DFT results

[r2SCAN+rVV10] Cs3TaSe4 (#62): hole mass along the a-axis = 4.0 m_0, hole effective mass along b = 4.9 m_0, effective mass of holes in the c direction = 14 m_0
[r2SCAN] Sm2B4O9 (P-1): hole effective mass at 13° from the normal to the ac plane = 4.2 m_0, m*h (20° off [1−1−1]) = 9.2 m_0, m*h (9° off [101]) = 15 m_0
[r2SCAN+rVV10] Na2C6O4Br2·4H2O (P-1): effective hole mass along a direction tilted 20° from the c axis = 0.90 m_0, hole band mass in a direction inclined at 2° to [100] = 7.7 m_0
[r2SCAN+U+rVV10] Li2NiCl5 (#63): hole mass along the a-axis = 1.1 m_0, effective mass of holes in the c direction = 3.5 m_0, hole effective mass along b = 5.7 m_0
[r2SCAN] TlBa2PaO6 (C2/m): hole effective mass along b = 0.63 m_0, effective mass of holes in the c direction = 0.88 m_0, hole effective mass along a* = 9.6 m_0
[r2SCAN+rVV10] Rb2Tl2S3 (#12): m*h (30° off [101]) = 0.55 m_0, hole effective mass along b = 1.5 m_0, m*h (11° off [10−1]) = 25 m_0
[r2SCAN] Ca2Mg2As2O (#139): hole effective mass mh* in the (001) plane = 0.40 m_0, effective mass of holes in the c direction = 4.7 m_0
[r2SCAN+rVV10] C4H14Li2O12P4 (#15): m*h (6° off [10−1]) = 2.9 m_0, hole effective mass along b = 3.2 m_0, hole effective mass at 21° from the c* axis = 8.3 m_0
[r2SCAN] K2Ag2PuS4 (#12): hole effective mass along b = 0.74 m_0, hole mass along the a-axis = 5.8 m_0
[r2SCAN+rVV10] InSe3 (P1): m*h (12° off [10−1]) = 0.68 m_0, m*h (19° off [1−10]) = 1.2 m_0, m*h (23° off [110]) = 2.3 m_0
[r2SCAN+rVV10] C24H28N2 (#2): m*h (18° off [011]) = 1.6 m_0, hole effective mass mh* at 16° from [010] = 4.3 m_0, hole effective mass mh* at 8° from the (100) normal = 30 m_0
[r2SCAN+U] Tl2Co(H2P2O7)2·2H2O (#2): hole effective mass mh* at 5° from [010] = 21 m_0
[r2SCAN+rVV10] Mg3SnTe4 (#121): hole effective mass mh* in the (001) plane = 0.53 m_0, effective mass of holes in the c direction = 4.7 m_0
[r2SCAN] Li2HgZrF8 (#82): hole effective mass mh* in the (001) plane = 16 m_0, effective mass of holes in the c direction = 41 m_0
[r2SCAN] Rb2Cu2US4 (C2/m): hole effective mass along b = 0.68 m_0
[r2SCAN+rVV10] C16H15FN2O4 (#2): effective hole mass mh parallel to [101] = 15 m_0